[DFT (r2SCAN)] Rb4Pb3P4S15 in P1: ρ = 3.51 g cm⁻³, E_compound − E_competing phases = 44 meV/atom, cohesive energy (E_coh) = 3.45 eV atom⁻¹
[DFT (r2SCAN)] SnSbSF3 in P1: ρ = 4.37 g cm⁻³, cohesive energy (E_coh) = 3.67 eV atom⁻¹
[DFT (r2SCAN)] LiTi2O4 in Imm2: ρ = 3.99 g cm⁻³, cohesive energy (E_coh) = 6.25 eV atom⁻¹, Fermi-level density of states = 0.202 per eV per atom
[DFT-PBE] CsAcBr4 in P4/nbm: ρ = 4.74 g cm⁻³, E_compound − E_competing phases = 82 meV/atom, cohesive energy (E_coh) = 3.60 eV atom⁻¹
[DFT (r2SCAN)] RbPd2H2 in I4/mmm: ρ = 5.86 g cm⁻³, cohesive energy (E_coh) = 2.93 eV atom⁻¹, Fermi-level density of states = 0.162 per eV per atom
[r²SCAN+rVV10] B2O3 in P21: ρ = 2.61 g cm⁻³, E_compound − E_competing phases = 54 meV/atom, cohesive energy (E_coh) = 6.76 eV atom⁻¹ [experiment: B2O3 (amorphous): density 1.81 g/cm³ (298 K); B2O3 (phase not stated): cohesive energy 6.18 eV per atom]
[DFT (r2SCAN)] K2TiS3 in C2/m: ρ = 2.59 g cm⁻³, E_compound − E_competing phases = 112 meV/atom, cohesive energy (E_coh) = 4.03 eV atom⁻¹
[DFT (r2SCAN)] LaTiVO6 in Pna21: ρ = 5.12 g cm⁻³, E_compound − E_competing phases = 88 meV/atom, cohesive energy (E_coh) = 6.58 eV atom⁻¹
[r²SCAN+U] LiVSiO4 in Imma: ρ = 3.92 g cm⁻³, E_compound − E_competing phases = 32 meV/atom
[DFT (r2SCAN)] Y3TcRu2 in P-3m1: ρ = 7.93 g cm⁻³, E_compound − E_competing phases = 220 meV/atom, cohesive energy (E_coh) = 5.28 eV atom⁻¹, Fermi-level density of states = 1.13 per eV per atom
[DFT (r2SCAN)] Y3Cu3Sb4 in I-43d: ρ = 7.16 g cm⁻³, E_compound − E_competing phases = 8 meV/atom, cohesive energy (E_coh) = 4.25 eV atom⁻¹
[r²SCAN+rVV10] Ga7As5Se2Br2 in Imm2: ρ = 4.98 g cm⁻³, cohesive energy (E_coh) = 3.39 eV atom⁻¹
[r²SCAN+rVV10] Nb2PN in P-6m2: ρ = 7.25 g cm⁻³, cohesive energy (E_coh) = 6.53 eV atom⁻¹, Fermi-level density of states = 0.175 per eV per atom
[r²SCAN+rVV10] Mg3SbAs in I212121: ρ = 3.39 g cm⁻³, E_compound − E_competing phases = 40 meV/atom, cohesive energy (E_coh) = 2.86 eV atom⁻¹
[r²SCAN+rVV10] KNbWO6 in Cc: ρ = 4.88 g cm⁻³, cohesive energy (E_coh) = 6.30 eV atom⁻¹
[r²SCAN+rVV10] CrF3 in R-3c: ρ = 4.01 g cm⁻³, E_compound − E_competing phases = -213 meV/atom, cohesive energy (E_coh) = 4.73 eV atom⁻¹ [experiment: density 3.78 g/cm³ (rhombohedral, specific gravity), cohesive energy 4.35 eV per atom (heats of formation)]
[DFT (r2SCAN)] RbNaBeF4 in P3m1: ρ = 3.25 g cm⁻³, E_compound − E_competing phases = 29 meV/atom, cohesive energy (E_coh) = 4.56 eV atom⁻¹
[DFT (r2SCAN)] CaAuGa in Pnma: ρ = 8.01 g cm⁻³, cohesive energy (E_coh) = 3.55 eV atom⁻¹, Fermi-level density of states = 0.41 per eV per atom
[r²SCAN+rVV10] ScBC in P63/mmc: ρ = 4.22 g cm⁻³, E_compound − E_competing phases = 31 meV/atom, cohesive energy (E_coh) = 6.77 eV atom⁻¹, Fermi-level density of states = 0.11 per eV per atom
[r²SCAN+rVV10] TlOF in Cmcm: ρ = 8.10 g cm⁻³, cohesive energy (E_coh) = 3.30 eV atom⁻¹ [experiment: TlOF (cubic, I213): density 9.9 g/cm³]
[DFT (r2SCAN)] La3CdHg2 in P-3m1: ρ = 8.634 g cm⁻³, avg. NN distance rNN = 3.330 Å, a = 5.524 Å, c-axis length = 6.771 Å, mean bond length at the Cd site for 8-fold coordination = 3.411 Å, mean bond length at the Hg site for 8-fold coordination = 3.376 Å
[DFT (r2SCAN)] TiWB2 in Amm2: ρ = 10.27 g cm⁻³, E_compound − E_competing phases = 11 meV/atom, cohesive energy (E_coh) = 7.08 eV atom⁻¹, Fermi-level density of states = 0.18 per eV per atom
[DFT (r2SCAN)] SrH in P-3m1: ρ = 2.83 g cm⁻³, E_compound − E_competing phases = 68 meV/atom, cohesive energy (E_coh) = 2.49 eV atom⁻¹, Fermi-level density of states = 0.51 per eV per atom
[r²SCAN+rVV10] CuFe2O2F4 in P21/c: ρ = 4.79 g cm⁻³, cohesive energy (E_coh) = 4.63 eV atom⁻¹
[r²SCAN+rVV10] alpha-quartz-type GaAsO4 in P3121: ρ = 4.34 g cm⁻³, cohesive energy (E_coh) = 4.60 eV atom⁻¹ [experiment: density 4.2 g/cm³ (hexagonal, calculated from X-ray cell)]
[r²SCAN+rVV10] ZrSb2 in Pnma: ρ = 7.72 g cm⁻³, E_compound − E_competing phases = -17 meV/atom, cohesive energy (E_coh) = 4.52 eV atom⁻¹, Fermi-level density of states = 0.18 per eV per atom
[DFT (r2SCAN)] Pb2TiTcO6 in Imma: ρ = 7.96 g cm⁻³, E_compound − E_competing phases = 74 meV/atom, cohesive energy (E_coh) = 5.31 eV atom⁻¹, Fermi-level density of states = 0.24 per eV per atom
[DFT (r2SCAN)] ScBe2CN in P3m1: ρ = 3.41 g cm⁻³, cohesive energy (E_coh) = 5.76 eV atom⁻¹
[DFT (r2SCAN)] VCoNi in Imm2: ρ = 8.29 g cm⁻³, E_compound − E_competing phases = 89 meV/atom, cohesive energy (E_coh) = 4.76 eV atom⁻¹, Fermi-level density of states = 0.91 per eV per atom
[r²SCAN+rVV10] CsFeSe2 in C2/c: ρ = 4.67 g cm⁻³, cohesive energy (E_coh) = 3.61 eV atom⁻¹
[r²SCAN+rVV10] Pb3O2(OH)2 in P-421c: ρ = 7.81 g cm⁻³, E_compound − E_competing phases = -7 meV/atom, cohesive energy (E_coh) = 4.03 eV atom⁻¹ [experiment: density 7.41 g/cm³]
[DFT (r2SCAN)] NiO(OH) in Pmn21: ρ = 5.25 g cm⁻³, cohesive energy (E_coh) = 4.24 eV atom⁻¹ [experiment: NiO(OH) (β): density 4.62 g/cm³ (powder, X-ray diffraction)]